Computed values

r2SCAN predicts that ScZn₃ (Cmcm, no. 63) has an imaginary part of the dielectric constant due to interband transitions at 0.5 eV of 74, an imaginary part of the dielectric constant due to interband transitions at 0.75 eV of 49, an imaginary part of the dielectric constant due to interband transitions at 1 eV of 36, an imaginary part of the dielectric constant due to interband transitions at 1.25 eV of 30, an imaginary part of the dielectric constant due to interband transitions at 1.5 eV of 25 and an imaginary part of the dielectric constant due to interband transitions at 2 eV of 16. r2SCAN gives Sc2MgCu3 (P-3m1) an imaginary part of the dielectric constant due to interband transitions at 0.5 eV of 117, an imaginary part of the dielectric constant due to interband transitions at 0.75 eV of 37, an imaginary part of the dielectric constant due to interband transitions at 1 eV of 16, an imaginary part of the dielectric constant due to interband transitions at 1.25 eV of 11, an imaginary part of the dielectric constant due to interband transitions at 1.5 eV of 8.9 and an imaginary part of the dielectric constant due to interband transitions at 2 eV of 7.1. r2SCAN gives ZrCu (P21/m) an imaginary part of the dielectric constant due to interband transitions at 0.5 eV of 77, an imaginary part of the dielectric constant due to interband transitions at 0.75 eV of 63, an imaginary part of the dielectric constant due to interband transitions at 1 eV of 46, an imaginary part of the dielectric constant due to interband transitions at 1.25 eV of 34, an imaginary part of the dielectric constant due to interband transitions at 1.5 eV of 31 and an imaginary part of the dielectric constant due to interband transitions at 2 eV of 17. r2SCAN gives ordered CaIn₀.₅Al₀.₅ (Fm-3m, no. 225) an imaginary part of the dielectric constant due to interband transitions at 0.5 eV of 3.6, an imaginary part of the dielectric constant due to interband transitions at 0.75 eV of 4.1, an imaginary part of the dielectric constant due to interband transitions at 1 eV of 10, an imaginary part of the dielectric constant due to interband transitions at 1.25 eV of 13, an imaginary part of the dielectric constant due to interband transitions at 1.5 eV of 19 and an imaginary part of the dielectric constant due to interband transitions at 2 eV of 14.